First-principles data

[r2SCAN+rVV10] amorphous Sn63Zn20Al17 oxide (remark: a learned potential made the glass): vibrational entropy at 300 K = 2.31 k_B per atom, zero-point energy = 70.6 meV/atom
[GGA-PBEsol] cadmium diarsenide (CdAs2) (space group I4122): lowest optical phonon at the zone centre (negative if imaginary) = 49.94 cm⁻¹, mean linear thermal expansion coefficient at 300 K = 7.243 10⁻⁶/K, mean Grüneisen parameter at 300 K = 0.593, heat capacity at constant pressure at 300 K = 71.67 J/(mol K), entropy at 298.15 K = 120.27 J/(mol K)
[PBEsol+DMFT] Ta2TiCN2 (space group Ama2): electronic heat capacity coefficient γ = 6.114 mJ/(mol K²)
[r²SCAN] KPu2F6 (space group I4/mmm): energy above hull = 8 meV/atom, cohesive energy = 5.17 eV/atom, states at Fermi level = 0.69 per eV per atom, unenhanced Sommerfeld coefficient = 14.76 mJ/(mol K²), density = 7.03 g/cm³, formation energy with spin-orbit coupling = -3.712 eV/atom
[r²SCAN] VNiAl2 (space group P4/mmm): cohesive energy = 4.62 eV/atom, states at Fermi level = 0.37 per eV per atom, unenhanced Sommerfeld coefficient = 3.52 mJ/(mol K²), density = 5.16 g/cm³
[r²SCAN] Ti5Ge2Si2 (space group Cmce): energy above hull = 25 meV/atom, cohesive energy = 5.26 eV/atom, states at Fermi level = 0.67 per eV per atom, unenhanced Sommerfeld coefficient = 14.13 mJ/(mol K²), density = 5.13 g/cm³
[r²SCAN] sillimanite (Al2SiO5): vibrational entropy (50 K) = 2.4 J/(mol K), vibrational entropy (100 K) = 14.4 J/(mol K), vibrational entropy (200 K) = 53.6 J/(mol K), vibrational entropy (298 K) = 95.2 J/(mol K), vibrational entropy (600 K) = 200.0 J/(mol K), vibrational entropy (1000 K) = 292.8 J/(mol K) [observed: standard entropy 96.78 J/(mol K) (sillimanite, 298.15 K)]
[r²SCAN] Y3Ni4 (space group Cmcm): energy above hull = 24 meV/atom, cohesive energy = 4.77 eV/atom, states at Fermi level = 0.70 per eV per atom, unenhanced Sommerfeld coefficient = 11.48 mJ/(mol K²), density = 6.56 g/cm³
[r²SCAN] SrSc4Si5O17 (space group P21/m): isochoric heat capacity (50 K) = 49 J/(mol K), isochoric heat capacity (100 K) = 159 J/(mol K), isochoric heat capacity (200 K) = 340 J/(mol K), isochoric heat capacity (298 K) = 448 J/(mol K), isochoric heat capacity (600 K) = 591 J/(mol K), isochoric heat capacity (1000 K) = 640 J/(mol K)
[r2SCAN+rVV10] a-SiSe (atomic ratio Si:Se = 21:79) (remark: a learned potential made the glass): vibrational entropy at 300 K = 4.63 k_B per atom, zero-point energy = 34.2 meV/atom
[r²SCAN] BaSrPt2Sn4 (space group Amm2): energy above hull = 20 meV/atom, cohesive energy = 4.32 eV/atom, states at Fermi level = 0.36 per eV per atom, unenhanced Sommerfeld coefficient = 6.80 mJ/(mol K²), density = 8.54 g/cm³, formation energy with spin-orbit coupling = -0.778 eV/atom
[r²SCAN] LaRh3PtB (space group P6/mmm): energy above hull = 0.0 meV/atom, cohesive energy = 6.07 eV/atom, states at Fermi level = 0.80 per eV per atom, unenhanced Sommerfeld coefficient = 11.28 mJ/(mol K²), density = 11.4 g/cm³, formation energy with spin-orbit coupling = -0.708 eV/atom
[r2SCAN+rVV10] CuRhBr6 (space group C2/m): energy above hull = 73 meV/atom, cohesive energy = 2.72 eV/atom, states at Fermi level = 0.60 per eV per atom, unenhanced Sommerfeld coefficient = 11.28 mJ/(mol K²), density = 5.21 g/cm³
[PBEsol+DMFT] PdNi4 (space group I4/m), (110) surface, 8.0 Å film: electronic heat capacity coefficient γ = 129.75 mJ/(mol K²)
[r²SCAN] Y2MgCu2 (space group P4/mbm): energy above hull = 0.0 meV/atom, cohesive energy = 3.78 eV/atom, states at Fermi level = 1.07 per eV per atom, unenhanced Sommerfeld coefficient = 12.60 mJ/(mol K²), density = 5.07 g/cm³
[r²SCAN] Zr4AsN3 (space group P63/mmc): energy above hull = 96 meV/atom, cohesive energy = 6.70 eV/atom, states at Fermi level = 0.19 per eV per atom, unenhanced Sommerfeld coefficient = 3.52 mJ/(mol K²), density = 7.22 g/cm³